Simulation summary

Calculations on Ca2Pd3ZnAl4 in P-4m2 with r²SCAN yield a volume-specific absorption cross-section σ_abs/V of a small sphere in H₂O (400–700 nm) of 32 μm²/μm³ and a volume-specific absorption cross-section σ_abs/V of a small sphere in H₂O (700–1350 nm) of 2.9 μm²/μm³.
Calculations on PdCu6Zn2 in C2/m with r²SCAN yield a volume-specific absorption cross-section σ_abs/V of a small sphere in H₂O (400–700 nm) of 29 μm²/μm³ and a volume-specific absorption cross-section σ_abs/V of a small sphere in H₂O (700–1350 nm) of 1.1 μm²/μm³.